Computed values

Q: What does HSE06 give for hexagonal GaNiMn (P63/mmc) (remark: doubtful)?
A: The volume of the unit cell (Z = 2) is 80.92 Å³.

Task: estimate the RPBE result for α-cristobalite GeO2.
Answer: volume of the unit cell 193.7 Å³, number of formula units Z 4 and volume per atom 16.14 Å³

Task: estimate the PBE0 result for hexagonal La2Si3O9 (P63/m).
Answer: volume of the unit cell 413.3 Å³, number of formula units Z 2 and volume per atom 14.76 Å³

Q: What does PBEsol give for tetragonal Mg3GeTe4 (I-42m)?
A: The volume of the unit cell (16 atoms) is 548.7 Å³.

Q: What does r²SCAN+U+rVV10 give for monoclinic WMnZnBr7 (C2)?
A: The volume of the unit cell is 1192 Å³, the number of formula units Z is 4 and the volume per atom is 29.79 Å³.

Q: What does LDA give for monoclinic PbSnSi (Cm)?
A: The volume of the unit cell is 349.3 Å³, the number of atoms in the cell is 12 and the volume per atom is 29.11 Å³.

Q: What does r²SCAN0 give for K2IClF2 (I4mm)?
A: The volume of the unit cell (12 atoms) is 300.9 Å³ and the volume per atom is 25.07 Å³.

Task: estimate the LDA result for Li2MgSn (F-43m).
Answer: volume of the unit cell (16 atoms) 292.0 Å³

Q: What does r2SCAN give for hexagonal Mn4ZrHf (P63mc)?
A: The volume of the unit cell is 194.6 Å³ and the number of formula units Z is 2.

Task: estimate the PBEsol result for tetragonal Ni3Co (P4/mmm).
Answer: volume of the unit cell (4 atoms) 41.46 Å³

Task: estimate the MACE-MPA-0 (machine-learned potential) result for orthorhombic In2Au4ZrHf3 (Amm2).
Answer: volume of the unit cell (40 atoms) 818.0 Å³

Q: What does r2SCAN give for hexagonal CuNi5 (P-6m2) (remark: doubtful)?
A: The volume of the unit cell is 64.27 Å³ and the number of atoms in the cell is 6.